Calculated properties

According to DFT (r2SCAN), ordered Ge0.5Si0.5O2 [C2221] (temperature: 300, grain: 20) has a c-axis phonon thermal conductivity κph at room temperature (Boltzmann transport equation, r²SCAN meta-GGA) of 7.12 W m-1 K-1. According to DFT (r2SCAN), RaPo [Fm-3m] (temperature: 300) has a c-axis phonon thermal conductivity κph at room temperature (Boltzmann transport equation, r²SCAN meta-GGA) of 5.04 W m-1 K-1. According to r²SCAN+rVV10, ZnCu2Ge5P8 [P-4] (temperature: 300) has a c-axis phonon thermal conductivity κph at room temperature (Boltzmann transport equation, r²SCAN meta-GGA) of 38.15 W m-1 K-1 and a ΔκL/κL from natural to isotopically pure composition (r2SCAN+vdW, 300 K) of 10.2 %. According to r²SCAN+rVV10, VRbCs2Te3Se [Pmn21] (temperature: 300) has a c-axis phonon thermal conductivity κph at room temperature (Boltzmann transport equation, r²SCAN meta-GGA) of 0.21 W m-1 K-1. According to r²SCAN+rVV10, ZnFe4Ta2Si [P4/mmm] (temperature: 300) has a c-axis phonon thermal conductivity κph at room temperature (Boltzmann transport equation, r²SCAN meta-GGA) of 19.08 W m-1 K-1. According to r²SCAN+rVV10, BeSiSb2 [I-42d] (temperature: 300) has a c-axis phonon thermal conductivity κph at room temperature (Boltzmann transport equation, r²SCAN meta-GGA) of 76.85 W m-1 K-1 and a ΔκL/κL from natural to isotopically pure composition (r2SCAN+vdW, 300 K) of 11.6 %.